At the r2SCAN level, EuReO4 (Cmcm) shows a distance to the convex hull of 0.0 meV/atom, a cohesive energy (E_coh) of 5.95 eV atom⁻¹, a density of states at the Fermi level of 0.82 per eV per atom, a γ_band of 11.64 mJ/(mol K²), a D_calc of 8.33 g cm⁻³ and an E_form (SOC) of -2.431 eV atom⁻¹. At the r2SCAN level, Sr2Rh4Sn3As (P-4m2) shows a distance to the convex hull of 51 meV/atom, a cohesive energy (E_coh) of 4.49 eV atom⁻¹, a density of states at the Fermi level of 0.47 per eV per atom, a γ_band of 11.2 mJ/(mol K²), a D_calc of 7.88 g cm⁻³ and an E_form (SOC) of -0.684 eV atom⁻¹. According to r2SCAN+rVV10, orthorhombic Li4Ba3Sb4 (Immm) has a distance to the convex hull of 0.0 meV/atom, a cohesive energy (E_coh) of 3.29 eV atom⁻¹, a density of states at the Fermi level of 0.06 per eV per atom, a γ_band of 1.6 mJ/(mol K²), a D_calc of 4.90 g cm⁻³ and an E_form (SOC) of -1.073 eV atom⁻¹. According to r2SCAN, orthorhombic Y3Pd4Sn4 (Immm) has a distance to the convex hull of 28 meV/atom, a cohesive energy (E_coh) of 4.67 eV atom⁻¹, a density of states at the Fermi level of 0.62 per eV per atom, a γ_band of 16.1 mJ/(mol K²), a D_calc of 8.15 g cm⁻³ and an E_form (SOC) of -0.871 eV atom⁻¹. At the r2SCAN level, tetragonal ordered Mg0.5Zn0.5Pd3 (P4/mmm) shows a distance to the convex hull of 35 meV/atom, a cohesive energy (E_coh) of 3.86 eV atom⁻¹, a density of states at the Fermi level of 1.00 per eV per atom, a γ_band of 9.44 mJ/(mol K²) and a D_calc of 10.18 g cm⁻³. At the r2SCAN+rVV10 level, rhombohedral BiSnSe (R3m) shows a distance to the convex hull of 87 meV/atom, a cohesive energy (E_coh) of 3.14 eV atom⁻¹, a density of states at the Fermi level of 0.10 per eV per atom, a γ_band of 0.72 mJ/(mol K²), a D_calc of 7.23 g cm⁻³ and an E_form (SOC) of -0.227 eV atom⁻¹. According to r2SCAN, orthorhombic Pt2HfSi (Cmcm) has a distance to the convex hull of 12 meV/atom, a cohesive energy (E_coh) of 6.69 eV atom⁻¹, a density of states at the Fermi level of 0.34 per eV per atom, a γ_band of 3.24 mJ/(mol K²), a D_calc of 15.59 g cm⁻³ and an E_form (SOC) of -1.079 eV atom⁻¹. At the r2SCAN level, orthorhombic Sc2Ag (Pnma) shows a distance to the convex hull of 0.0 meV/atom, a cohesive energy (E_coh) of 3.84 eV atom⁻¹, a density of states at the Fermi level of 0.72 per eV per atom, a γ_band of 5.10 mJ/(mol K²) and a D_calc of 5.04 g cm⁻³. At the r2SCAN level, orthorhombic Ni3Au2Ga8 (Cmmm) shows a distance to the convex hull of 73 meV/atom, a cohesive energy (E_coh) of 3.62 eV atom⁻¹, a density of states at the Fermi level of 0.34 per eV per atom, a γ_band of 10.3 mJ/(mol K²), a D_calc of 9.22 g cm⁻³ and an E_form (SOC) of -0.278 eV atom⁻¹. According to r2SCAN, Sr8PdPt2 (C2/m) has a distance to the convex hull of 29 meV/atom, a cohesive energy (E_coh) of 3.22 eV atom⁻¹, a density of states at the Fermi level of 0.51 per eV per atom, a γ_band of 13.1 mJ/(mol K²), a D_calc of 4.52 g cm⁻³ and an E_form (SOC) of -0.487 eV atom⁻¹. At the r2SCAN level, tetragonal HfFe2P2 (I4/mmm) shows a distance to the convex hull of 64 meV/atom, a cohesive energy (E_coh) of 5.22 eV atom⁻¹, a density of states at the Fermi level of 0.39 per eV per atom, a γ_band of 4.60 mJ/(mol K²), a D_calc of 9.43 g cm⁻³ and an E_form (SOC) of -0.720 eV atom⁻¹. According to r2SCAN, monoclinic Y2Ni2Ge (C2/c) has a distance to the convex hull of 56 meV/atom, a cohesive energy (E_coh) of 4.90 eV atom⁻¹, a density of states at the Fermi level of 0.58 per eV per atom, a γ_band of 6.80 mJ/(mol K²) and a D_calc of 6.74 g cm⁻³. At the r2SCAN level, tetragonal SrRh2Sb2 (P4/nmm) shows a distance to the convex hull of 0.0 meV/atom, a cohesive energy (E_coh) of 4.34 eV atom⁻¹, a density of states at the Fermi level of 0.50 per eV per atom, a γ_band of 5.95 mJ/(mol K²) and a D_calc of 8.06 g cm⁻³. According to r2SCAN, orthorhombic IrIn5 (Pmma) has a distance to the convex hull of 16 meV/atom, a cohesive energy (E_coh) of 3.36 eV atom⁻¹, a density of states at the Fermi level of 0.33 per eV per atom, a γ_band of 4.68 mJ/(mol K²), a D_calc of 9.29 g cm⁻³ and an E_form (SOC) of -0.174 eV atom⁻¹. According to r2SCAN, rhombohedral MnGa (R-3m) has a distance to the convex hull of 67 meV/atom, a cohesive energy (E_coh) of 3.20 eV atom⁻¹, a density of states at the Fermi level of 0.54 per eV per atom, a γ_band of 2.54 mJ/(mol K²) and a D_calc of 7.10 g cm⁻³. According to r2SCAN, filled skutterudite EuFe4Sb12 has a distance to the convex hull of 40 meV/atom, a cohesive energy (E_coh) of 3.13 eV atom⁻¹, a density of states at the Fermi level of 0.33 per eV per atom, a γ_band of 13.3 mJ/(mol K²), a D_calc of 7.83 g cm⁻³ and an E_form (SOC) of -0.106 eV atom⁻¹. According to r2SCAN, tetragonal Nb5Cu (P4/mmm) has a distance to the convex hull of 50 meV/atom, a cohesive energy (E_coh) of 5.96 eV atom⁻¹, a density of states at the Fermi level of 1.01 per eV per atom, a γ_band of 14.28 mJ/(mol K²) and a D_calc of 8.61 g cm⁻³. At the r2SCAN level, La2Pt5Zn3 (Ibam) shows a distance to the convex hull of 71 meV/atom, a cohesive energy (E_coh) of 4.96 eV atom⁻¹, a density of states at the Fermi level of 0.28 per eV per atom, a γ_band of 6.7 mJ/(mol K²), a D_calc of 12.5 g cm⁻³ and an E_form (SOC) of -0.860 eV atom⁻¹. At the r2SCAN level, orthorhombic YBi2RuO8 (Cmmm) shows a distance to the convex hull of 97 meV/atom, a cohesive energy (E_coh) of 4.75 eV atom⁻¹, a density of states at the Fermi level of 0.11 per eV per atom, a γ_band of 3.2 mJ/(mol K²), a D_calc of 7.37 g cm⁻³ and an E_form (SOC) of -1.525 eV atom⁻¹. According to r2SCAN, monoclinic La2AgSi (P21/m) has a distance to the convex hull of 53 meV/atom, a cohesive energy (E_coh) of 4.36 eV atom⁻¹, a density of states at the Fermi level of 0.60 per eV per atom, a γ_band of 5.68 mJ/(mol K²) and a D_calc of 6.17 g cm⁻³. According to r2SCAN, cubic Li2CdSn (F-43m) has a distance to the convex hull of 0.0 meV/atom, a cohesive energy (E_coh) of 2.23 eV atom⁻¹, a density of states at the Fermi level of 0.04 per eV per atom, a γ_band of 0.32 mJ/(mol K²), a D_calc of 5.25 g cm⁻³ and an E_form (SOC) of -0.363 eV atom⁻¹. At the r2SCAN level, orthorhombic Nd3Au6Sn5 (Pmmn) (remark: 4f levels left out) shows a distance to the convex hull of 6 meV/atom, a density of states at the Fermi level of 0.35 per eV per atom, a γ_band of 11.5 mJ/(mol K²), a D_calc of 11.36 g cm⁻³ and an E_form (SOC) of -0.651 eV atom⁻¹. At the r2SCAN level, cubic Y3AuN (Pm-3m) shows a distance to the convex hull of 105 meV/atom, a cohesive energy (E_coh) of 5.22 eV atom⁻¹, a density of states at the Fermi level of 0.85 per eV per atom, a γ_band of 10.05 mJ/(mol K²), a D_calc of 7.44 g cm⁻³ and an E_form (SOC) of -1.124 eV atom⁻¹. According to r2SCAN, tetragonal Mg2Pd3 (P4/mmm) has a distance to the convex hull of 57 meV/atom, a cohesive energy (E_coh) of 3.74 eV atom⁻¹, a density of states at the Fermi level of 0.34 per eV per atom, a γ_band of 4.05 mJ/(mol K²) and a D_calc of 7.87 g cm⁻³.